Calculated properties

Crystal & Symmetry & Case & Theory & Remark & Result \\
\hline
SbSnZr & Fddd, orthorhombic & - & DFT-r2SCAN & - & principal component of the electric field gradient at the antimony site -22.0 ×10²¹ V/m²; η of the EFG at Sb 0.80; absolute value of eQV_zz/h at the antimony nucleus 289 MHz; highest nuclear quadrupole resonance frequency of antimony 78.9 MHz \\
F$_{2}$O$_{9}$Sr$_{2}$Ti$_{4}$ & C2/m, monoclinic & - & DFT-r2SCAN & - & Froehlich coupling parameter of the electron polaron 4.50; binding energy of the electron polaron 368 meV; dimensionless Fröhlich hole–phonon coupling constant 4.90; hole-polaron binding energy E$_{b}$ 413 meV; average energy of the polar longitudinal-optic modes 78 meV \\
PtTi3S8 & R-3m & - & r²SCAN+rVV10 & - & modulus of rigidity (G) 21.1 GPa; E-modulus 53.3 GPa; Poisson's coefficient ν 0.26; density 4.16 g/cm³; hydrostatic bulk modulus 31.0 GPa; universal anisotropy factor A$_{U}$ 7.0 \\
O$_{12}$P$_{3}$RbV$_{2}$ & C2, monoclinic & - & r²SCAN+U & - & average net Bader charge per Rb atom 0.90 e; average net Bader charge per V atom 2.36 e; average net Bader charge per P atom 3.90 e; average net Bader charge per O atom -1.44 e \\
junction between BaGe$_{0.75}$Zr$_{0.25}$O$_{3}$ and K$_{0.5}$Na$_{0.5}$Ta$_{0.25}$Nb$_{0.75}$O$_{3}$ on K$_{0.5}$Na$_{0.5}$Ta$_{0.25}$Nb$_{0.75}$O$_{3}$(001) & - & - & a dielectric-dependent hybrid + SOC & this method failed a lab check: barrier for electrons & conduction band discontinuity ΔE$_{c}$ (positive if higher in K$_{0.5}$Na$_{0.5}$Ta$_{0.25}$Nb$_{0.75}$O$_{3}$) -0.990 eV \\
Ccce AuSn4(001) on Pnma Co2Si(100) & - & - & r²SCAN+rVV10 & - & interfacial work of separation 3.13 J/m²; minimum atom–atom distance between film and substrate 2.47 Å; Φ(AuSn$_{4}$) − Φ(Co$_{2}$Si) 0.26 eV \\
Cs$_{3}$F$_{4}$Fr$_{3}$H$_{2}$ & C2/m, monoclinic & - & DFT-r2SCAN & - & softest optical mode frequency at q = 0 (negative if unstable) 29.47 cm⁻¹; average high-frequency dielectric constant 2.572; n$_{avg}$ (long-wavelength limit, mean over directions) 1.604 \\
CaNi$_{2}$O$_{4}$ & P2/c, monoclinic & - & r²SCAN+U & - & root-mean-square displacement of calcium atoms along a at 298 K 0.088 Å; √⟨u_b²⟩ of Ca at 298 K 0.084 Å; rms displacement of Ca along c at 298 K 0.075 Å; root-mean-square displacement of nickel atoms along a at 298 K 0.061 Å; √⟨u_b²⟩ of Ni at 298 K 0.055 Å; rms displacement of Ni along c at 298 K 0.067 Å \\
ordered InP$_{0.25}$As$_{0.25}$Sb$_{0.5}$ & Aem2, orthorhombic & - & DFT-r2SCAN & - & mean atomic volume 30.9 A^3/atom \\
C$_{10}$H$_{12}$CuN$_{4}$O$_{4}$ & P2$_{1}$/c, monoclinic & - & r²SCAN+rVV10 shifted to the HSE06 gap & - & direct absorption edge (α = 1 μm⁻¹) 4.21 eV; computed absorption onset relative to the band gap 0.00 eV; direct absorption edge (α = 10 μm⁻¹) 4.21 eV; direct-transition absorption coefficient α(589 nm) 0.00 per μm; limiting efficiency of a 0.5-micrometre-thick solar cell based on the direct absorption spectrum 0.0 % \\
potassium hexafluoroaurate(V) & R-3m, rhombohedral & free holes & HSE06 + SOC & The holes are so heavy that they may hop rather than move in bands, which the calculation assumes & Seebeck coefficient S at T = 300 K and doping concentration 1e+18 cm⁻³ 826 uV/K; Seebeck coefficient S at T = 300 K and doping concentration 1e+19 cm⁻³ 628 uV/K; Seebeck coefficient S at T = 300 K and doping concentration 1e+20 cm⁻³ 429 uV/K; Seebeck coefficient S at T = 300 K and doping concentration 1e+21 cm⁻³ 228 uV/K \\
ScGa3N4 & Cm & - & DFT-r2SCAN & - & E above hull 135 meV/atom; cohesion energy 4.86 eV/atom; density 5.31 g/cm³ \\
SrRh2Ga2 & P4/nmm & - & DFT-r2SCAN & - & bare Drude plasma energy 3.57 eV; minimum Drude plasma frequency over polarization directions 2.52 eV; lowest plasmon energy 12.79 eV; −ε′/ε″ (633 nm) 0.41; solar absorptance at zero transmittance 37 %; visible light transmission (VLT) through a 10 nm film 28 % \\
BaZn3Al2 & Cmcm & - & DFT-r2SCAN & - & E$_{form}$ -0.25 eV/atom \\
Pd$_{2}$ScZr & Fm-3m, cubic & - & DFT-r2SCAN & - & average net Bader charge per Sc atom 1.60 e; average net Bader charge per Zr atom 1.57 e; average net Bader charge per Pd atom -1.58 e \\
CuInS$_{3}$Zr & Cmcm, orthorhombic & - & HSE06 + SOC & - & undoped electrical conductivity over relaxation time at 600 K 0.00015 ×10¹⁸ per Ω m s; undoped electrical conductivity over relaxation time at 900 K 0.011 ×10¹⁸ per Ω m s \\
B$_{6}$CrMo$_{2}$ & R-3m, rhombohedral & - & DFT-r2SCAN & - & mean atomic volume 8.7 A^3/atom \\
Ag2MgSiSe4 & I-42m & - & r²SCAN + SOC & - & undoped electrical conductivity over relaxation time at 900 K 0.0036 ×10¹⁸ per Ω m s \\
GeO$_{5}$W & I-4, tetragonal & - & DFT-r2SCAN & without LO-TO splitting & highest Γ-point phonon frequency 1060 cm⁻¹ \\
cadmium(II) telluride & P6$_{4}$22, hexagonal & antisite Te on the Cd sublattice (TeCd) & r²SCAN+rVV10 with HSE06 band edges & - & number of unpaired electrons per defect of charge +2 0.00; number of unpaired electrons per defect of charge +1 1; number of unpaired electrons per defect of charge 0 0.00; number of unpaired electrons per defect of charge -1 1 \\
BaP$_{2}$Pd$_{2}$ & P4/mmm, tetragonal & - & DFT-r2SCAN & - & ħω_p,a 4.9 eV; ħω_p,c 3.5 eV \\
monoclinic ZrO2 & P21/c & Ga on Zr's site next to Sr on Zr's site & DFT-HSE06 & - & total magnetic moment in charge state -3 0 Bohr magnetons \\
Ni$_{3}$Th & Pmma, orthorhombic & - & r²SCAN+rVV10 & - & mean atomic volume 15.2 A^3/atom \\
Be$_{2}$NiRu & Fm-3m, cubic & - & DFT-r2SCAN & - & density 7.63 g/cm³; decomposition energy (negative if stable) 66 meV/atom; cohesion energy 4.98 eV/atom; total density of states (TDOS) at E$_{F}$ 0.48 per eV per atom \\
Mn$_{4}$N$_{12}$OP$_{6}$ & I-43m, cubic & - & DFT-HSE06 & - & computed energy band gap 4.30 eV \\
Cl$_{4}$Cs$_{2}$F$_{2}$W & C2/m, monoclinic & - & r²SCAN+U+rVV10 & - & ⟨μ$_{spin}$(W)⟩ including induced moments 2 Bohr magnetons \\
HgZn2S3 & Imm2 & - & DFT-PBEsol & - & E$_{form}$ -0.61 eV/atom \\
potassium lead copper hexanitrite & Fmmm, orthorhombic & - & DFT-r2SCAN & - & root-mean-square displacement of copper atoms along a at 298 K 0.100 Å; √⟨u_b²⟩ of Cu at 298 K 0.109 Å; rms displacement of Cu along c at 298 K 0.135 Å; root-mean-square displacement of nitrogen atoms along a at 298 K 0.140 Å; √⟨u_b²⟩ of N at 298 K 0.130 Å; rms displacement of N along c at 298 K 0.137 Å \\
zinc-blende GaP & F-43m & Cd on Ga's site next to a vacancy of Ga & DFT-HSE06 & Cd_Ga–v_Ga(0) can rearrange into a lower defect; the host may rearrange around Cd_Ga–v_Ga(0); Cd_Ga–v_Ga can rearrange into a lower defect; v_Ga can rearrange into a lower defect & binding energy E$_{b}$ (Fermi energy at the valence band edge, > 0 is attractive) 1.88 eV; binding energy E$_{b}$ (neutral pair from neutral constituents, > 0 is attractive) 1.88 eV \\
AsPSiZn & Cc, monoclinic & antisite As on the P sublattice (AsP), in the growth that favours it most & r²SCAN with HSE06 band edges & - & E$_{form}$ (E$_{F}$ at midgap) 0.06 eV \\
ordered CuAlTe$_{0.5}$Se$_{1.5}$ & C2, monoclinic & n-type conduction & HSE06 + SOC & - & Seebeck coefficient S at T = 300 K and doping concentration 1e+18 cm⁻³ -273 uV/K; Seebeck coefficient S at T = 300 K and doping concentration 1e+19 cm⁻³ -107 uV/K; Seebeck coefficient S at T = 300 K and doping concentration 1e+20 cm⁻³ -29 uV/K \\
CdCe$_{6}$S$_{14}$Si$_{2}$ & P3, trigonal & - & DFT-r2SCAN & - & width of the fully spin-polarized energy window below the VBM 1.18 eV; energy separation between the spin-up and spin-down conduction band minima 0.26 eV \\